Computed values

formula, symmetry, theory, result
KFe3VO7, P3, r²SCAN, conventional cell volume 158.5 Å³; number of atoms in the cell 12; volume per atom 13.21 Å³
trigonal Hf₁₆Ga₇N₁₆Cl₁₆, "P3̄, no. 147", r2SCAN+rVV10, unit cell volume 1009 Å³; number of atoms in the cell 55
tetragonal AlAg₂BS₄, "I4̄, no. 82", GGA-PBEsol, cell volume (16 atoms) 290.1 Å³
tetragonal PbCaZr₂O₆ (lead calcium zirconium oxide), "I4̄2m, no. 121", MACE-MPA-0 (machine-learned potential), conventional cell volume 282.2 Å³; number of atoms in the cell 20
rocksalt YTe, -, LDA, unit cell volume 219.0 Å³; number of atoms in the cell 8
orthorhombic In₆Cu₂O₅Br₅, "Cmcm, no. 63", r²SCAN, cell volume 1629 Å³; number of atoms in the cell 72; volume per atom 22.63 Å³
rhombohedral V₂NbMoC₃ (vanadium niobium molybdenum carbide), "R3m, no. 160", vdW-DF-cx, "unit cell volume (hexagonal axes, 21 atoms) 225.4 Å³"
orthorhombic NiLaNH, "Pmmm, no. 47", r²SCAN, unit cell volume (Z = 1) 50.44 Å³; volume per atom 12.61 Å³
trigonal SrMg₂Te₃ (strontium magnesium telluride), "P3̄m1, no. 164", PET-OMat-S (machine-learned potential), volume of the unit cell 181.1 Å³; number of formula units Z 1
tetragonal Mg₇Ni₁₆GaO₃₂ (magnesium nickel gallium oxide), "I4̄2m, no. 121", r2SCAN+U, volume of the conventional unit cell 1117 Å³; number of atoms in the cell 112
tetragonal TlAgCd₂S₄ (thallium silver cadmium sulfide), "I4̄, no. 82", GGA-PBEsol, cell volume (16 atoms) 396.6 Å³; volume per atom 24.79 Å³
cubic TiTaNb₂ intermetallic, "F4̄3m, no. 216", r²SCAN, unit cell volume 285.6 Å³; number of atoms in the cell 16